{"compound": "MgHgSe2", "space_group": "P-4m2", "method": "r2SCAN+rVV10", "vibrational entropy S_vib at T = 50 K [J/(mol K)]": 36.8, "vibrational entropy S_vib at T = 100 K [J/(mol K)]": 74.4, "vibrational entropy S_vib at T = 200 K [J/(mol K)]": 129.6, "vibrational entropy S_vib at T = 298 K [J/(mol K)]": 166.4, "vibrational entropy S_vib at T = 600 K [J/(mol K)]": 234.0, "vibrational entropy S_vib at T = 1000 K [J/(mol K)]": 284.4}
{"compound": "cubic MgLu3C", "space_group": "Pm-3m", "method": "r2SCAN", "lowest ω_opt(Γ) (< 0 if imaginary) [1/cm]": 77.71, "linear CTE α_avg (300 K) [ppm/K]": 7.525, "Grüneisen coefficient at a temperature of 300 K": 1.045, "heat capacity at 300 K under constant pressure [J/(mol K)]": 118.65, "entropy at 298.15 K [J/(mol K)]": 181.15}
{"compound": "orthorhombic Ba2Pd5Ge3", "space_group": "Ibam", "method": "r2SCAN", "distance to the convex hull [meV/atom]": 62, "cohesive energy Ec [eV per atom]": 4.27, "DOS at EF [per eV per atom]": 0.58, "bare Sommerfeld coefficient [mJ/(mol K²)]": 13.6, "mass density [g/cm3]": 8.04}
{"compound": "cubic VS2 (vanadium(IV) sulfide)", "space_group": "Fd-3m", "method": "PBEsol+DMFT", "electronic heat capacity coefficient [mJ/(mol K²)]": 7.701}
{"compound": "monoclinic FrZr2S4", "space_group": "P2/m", "method": "r2SCAN+rVV10", "distance to the convex hull [meV/atom]": 0.0, "DOS at EF [per eV per atom]": 0.37, "bare Sommerfeld coefficient [mJ/(mol K²)]": 6.16, "mass density [g/cm3]": 4.45, "formation energy with SOC [eV per atom]": -1.828}
{"compound": "tetragonal Ca2Rh5AgSi2", "space_group": "P4/mbm", "method": "r2SCAN", "distance to the convex hull [meV/atom]": 68, "cohesive energy Ec [eV per atom]": 5.02, "DOS at EF [per eV per atom]": 0.47, "bare Sommerfeld coefficient [mJ/(mol K²)]": 11.1, "mass density [g/cm3]": 7.70}
{"compound": "tetragonal LaCo2Zn2", "space_group": "I4/mmm", "system": "in the LaPt2Zn2 lattice", "method": "PBEsol+DMFT", "electronic heat capacity coefficient [mJ/(mol K²)]": 45.645}
{"compound": "orthorhombic EuCrH5", "space_group": "Pnma", "method": "r2SCAN", "distance to the convex hull [meV/atom]": 0.0, "cohesive energy Ec [eV per atom]": 2.87, "DOS at EF [per eV per atom]": 0.10, "bare Sommerfeld coefficient [mJ/(mol K²)]": 1.68, "mass density [g/cm3]": 5.34}
{"compound": "tetragonal FeBi2", "space_group": "I4/mcm", "method": "a learned potential, harmonic, at constant volume, without any electrons' part, on a structure that the potential relaxed and DFT didn't", "harmonic vibrational heat capacity at T = 298 K using a machine-learning force field (MLFF) [J/(mol K)]": 73.8}
{"compound": "orthorhombic BaTb2O4", "space_group": "Pnma", "method": "r2SCAN", "vibrational entropy S_vib at T = 50 K [J/(mol K)]": 16.1, "vibrational entropy S_vib at T = 100 K [J/(mol K)]": 53.2, "vibrational entropy S_vib at T = 200 K [J/(mol K)]": 123.9, "vibrational entropy S_vib at T = 298 K [J/(mol K)]": 179.9, "vibrational entropy S_vib at T = 600 K [J/(mol K)]": 291.9, "vibrational entropy S_vib at T = 1000 K [J/(mol K)]": 378.7}
{"compound": "monoclinic BaN", "space_group": "C2/m", "method": "r2SCAN+rVV10", "vibrational entropy S_vib at T = 50 K [J/(mol K)]": 10.6, "vibrational entropy S_vib at T = 100 K [J/(mol K)]": 26.6, "vibrational entropy S_vib at T = 200 K [J/(mol K)]": 51.8, "vibrational entropy S_vib at T = 298 K [J/(mol K)]": 69.0, "vibrational entropy S_vib at T = 600 K [J/(mol K)]": 101.4, "vibrational entropy S_vib at T = 1000 K [J/(mol K)]": 126.2}
{"compound": "Sr3Ca5Mn7FeO24", "space_group": "Cm", "method": "r2SCAN+U", "distance to the convex hull [meV/atom]": 43, "DOS at EF [per eV per atom]": 0.05, "bare Sommerfeld coefficient [mJ/(mol K²)]": 4.4, "mass density [g/cm3]": 5.01}
{"compound": "triclinic Au5Ga2Bi2", "space_group": "P-1", "method": "r2SCAN", "distance to the convex hull [meV/atom]": 80, "cohesive energy Ec [eV per atom]": 3.07, "DOS at EF [per eV per atom]": 0.36, "bare Sommerfeld coefficient [mJ/(mol K²)]": 7.56, "mass density [g/cm3]": 12.22, "formation energy with SOC [eV per atom]": -0.026}
{"compound": "tetragonal ZrPdSb2", "space_group": "P4/nmm", "method": "r2SCAN", "distance to the convex hull [meV/atom]": 103, "cohesive energy Ec [eV per atom]": 4.32, "DOS at EF [per eV per atom]": 0.28, "bare Sommerfeld coefficient [mJ/(mol K²)]": 2.60, "mass density [g/cm3]": 8.62, "formation energy with SOC [eV per atom]": -0.593}
{"compound": "monoclinic Rb2Ir3NbO12", "space_group": "C2", "method": "r2SCAN", "distance to the convex hull [meV/atom]": 22, "cohesive energy Ec [eV per atom]": 4.93, "DOS at EF [per eV per atom]": 0.23, "bare Sommerfeld coefficient [mJ/(mol K²)]": 9.9, "mass density [g/cm3]": 6.45, "formation energy with SOC [eV per atom]": -1.422}
{"compound": "hexagonal CsThSe2", "space_group": "P6_3/mmc", "method": "r2SCAN+rVV10", "distance to the convex hull [meV/atom]": 31, "cohesive energy Ec [eV per atom]": 4.91, "DOS at EF [per eV per atom]": 0.68, "bare Sommerfeld coefficient [mJ/(mol K²)]": 6.44, "mass density [g/cm3]": 6.56, "formation energy with SOC [eV per atom]": -1.777}
{"compound": "hexagonal trinickel nitride (Ni3N)", "method": "PBEsol+DMFT", "electronic heat capacity coefficient [mJ/(mol K²)]": 7.908}
{"compound": "cubic MgNi2In", "space_group": "Fm-3m", "method": "a learned potential, quasi-harmonic to first order, at constant pressure, on a structure that the potential relaxed and DFT didn't", "MLIP-predicted specific heat at constant pressure at 300 K [J/(mol K)]": 96.0}
{"compound": "monoclinic PdPtCu2O4", "space_group": "P2/m", "system": "uniaxial strain ε = -2% along [001]", "method": "PBEsol+DMFT", "electronic heat capacity coefficient [mJ/(mol K²)]": 34.744}
{"compound": "monoclinic Y3S4", "space_group": "C2/m", "method": "r2SCAN", "distance to the convex hull [meV/atom]": 0.0, "cohesive energy Ec [eV per atom]": 5.84, "DOS at EF [per eV per atom]": 0.26, "bare Sommerfeld coefficient [mJ/(mol K²)]": 4.27, "mass density [g/cm3]": 3.83}
{"compound": "trigonal Bi2Mg4O9", "space_group": "P-3c1", "method": "r2SCAN", "heat capacity at 50 K and constant volume [J/(mol K)]": 28, "heat capacity at 100 K and constant volume [J/(mol K)]": 94, "heat capacity at 200 K and constant volume [J/(mol K)]": 219, "heat capacity at 298 K and constant volume [J/(mol K)]": 285, "heat capacity at 600 K and constant volume [J/(mol K)]": 348, "heat capacity at 1000 K and constant volume [J/(mol K)]": 364}
{"compound": "tetragonal Ni2C", "space_group": "I4/mcm", "method": "PBEsol+DMFT", "electronic heat capacity coefficient [mJ/(mol K²)]": 2.160}
{"compound": "monoclinic SrAl2Cl8 (strontium tetrachloroaluminate)", "space_group": "P2/c", "method": "r2SCAN+rVV10", "heat capacity at 50 K and constant volume [J/(mol K)]": 96, "heat capacity at 100 K and constant volume [J/(mol K)]": 166, "heat capacity at 200 K and constant volume [J/(mol K)]": 223, "heat capacity at 298 K and constant volume [J/(mol K)]": 246, "heat capacity at 600 K and constant volume [J/(mol K)]": 266, "heat capacity at 1000 K and constant volume [J/(mol K)]": 272}
{"compound": "tetragonal CaN2 (calcium pernitride)", "space_group": "I4/mmm", "method": "r2SCAN", "entropy at 298.15 K [J/(mol K)]": 62.22}
{"compound": "monoclinic La3PdZn", "space_group": "C2/m", "method": "r2SCAN", "distance to the convex hull [meV/atom]": 38, "cohesive energy Ec [eV per atom]": 3.92, "DOS at EF [per eV per atom]": 0.88, "bare Sommerfeld coefficient [mJ/(mol K²)]": 10.35, "mass density [g/cm3]": 7.12}
{"compound": "tetragonal Sc3Rh2Pt", "space_group": "P4/mmm", "system": "(001)-plane biaxial strain: -2%", "method": "PBEsol+DMFT", "electronic heat capacity coefficient [mJ/(mol K²)]": 5.616}
{"compound": "monoclinic SrMg3Si2", "space_group": "C2/m", "method": "r2SCAN", "distance to the convex hull [meV/atom]": 52, "cohesive energy Ec [eV per atom]": 3.00, "DOS at EF [per eV per atom]": 0.29, "bare Sommerfeld coefficient [mJ/(mol K²)]": 4.14, "mass density [g/cm3]": 2.63}
{"compound": "LaYAu2Bi4", "space_group": "P4mm", "method": "r2SCAN+rVV10", "distance to the convex hull [meV/atom]": 58, "cohesive energy Ec [eV per atom]": 3.95, "DOS at EF [per eV per atom]": 0.37, "bare Sommerfeld coefficient [mJ/(mol K²)]": 6.88, "mass density [g/cm3]": 11.35, "formation energy with SOC [eV per atom]": -0.638}
{"compound": "trigonal In2Sb", "space_group": "P-3m1", "method": "r2SCAN+rVV10", "distance to the convex hull [meV/atom]": 65, "cohesive energy Ec [eV per atom]": 2.77, "DOS at EF [per eV per atom]": 0.38, "bare Sommerfeld coefficient [mJ/(mol K²)]": 2.70, "mass density [g/cm3]": 6.83, "formation energy with SOC [eV per atom]": -0.072}
{"compound": "tetragonal Sr5InSi2", "space_group": "I4/mcm", "method": "r2SCAN", "distance to the convex hull [meV/atom]": 0.0, "cohesive energy Ec [eV per atom]": 3.09, "DOS at EF [per eV per atom]": 0.37, "bare Sommerfeld coefficient [mJ/(mol K²)]": 6.88, "mass density [g/cm3]": 3.62}
{"compound": "Mg5Rh2Pd", "space_group": "Pbam", "method": "r2SCAN", "distance to the convex hull [meV/atom]": 43, "cohesive energy Ec [eV per atom]": 3.40, "DOS at EF [per eV per atom]": 0.47, "bare Sommerfeld coefficient [mJ/(mol K²)]": 8.80, "mass density [g/cm3]": 5.54}
{"compound": "tetragonal Pt2PdSn", "space_group": "I-4m2", "method": "r2SCAN", "distance to the convex hull [meV/atom]": 86, "cohesive energy Ec [eV per atom]": 5.04, "DOS at EF [per eV per atom]": 0.36, "bare Sommerfeld coefficient [mJ/(mol K²)]": 3.40, "mass density [g/cm3]": 15.71, "formation energy with SOC [eV per atom]": -0.329}